Simulation summary

Calculations on Rb4Li6Mg5H7F13 [Pmmm, orthorhombic] with r²SCAN+rVV10 yield a magnetic moment of 0.00 μB per formula unit.
With DFT (r2SCAN), we obtain for Ba4La2Ni6O13 [Fmmm, orthorhombic] (remark: another spin order may be lower) a total spin moment of 11.58 μB per formula unit.
With optB88-vdW, we obtain for Sc2NiInO6 [R3, rhombohedral] (remark: another spin order may be lower) a total magnetic moment per formula unit of 1.00 μB.
With DFT (r2SCAN), we obtain for gallium orthovanadate [Pc, monoclinic] a magnetic moment of 0.00 μB per formula unit.
Calculations on cobalt monotelluride [P63/mmc, hexagonal] with r²SCAN+rVV10 yield a magnetic moment of 0.00 μB per formula unit.
Calculations on Zr3Co2In3 [P-62m] with DFT (r2SCAN) yield a total magnetic moment per formula unit of 0.00 μB.
Calculations on YMn2O4 [R-3m, rhombohedral] with r²SCAN+rVV10 (remark: another spin order may be lower) yield a net moment of 9.00 μB/formula unit.
With r²SCAN+rVV10, we obtain for Mg5CrAs4 [R3m] a magnetic moment per formula unit of 1.39 μB.
With DFT (r2SCAN), we obtain for NiZrTe2 [Pmna, orthorhombic] a magnetic moment of 0.00 μB/formula unit.
With r²SCAN+rVV10, we obtain for RbLiSb2O6 [P-31m] a magnetic moment of 0.00 μB/formula unit.
Calculations on manganese diboride [P6/mmm, hexagonal] with DFT-PBEsol (remark: not the ground state) yield a total magnetization per formula unit of 1.75 μ_B.
Calculations on TaSbO4 [C2/c] with r²SCANh yield a magnetic moment of 0.00 μB/formula unit.